{"formula": "InAl2PAs2", "sg": "C2/m", "xc": "r2SCAN", "conventional cell volume (12 atoms) [Å³]": 228.2}
{"formula": "cubic CuAl2O4", "sg": "#227", "xc": "BLYP", "unit cell volume (56 atoms) [Å³]": 556.6}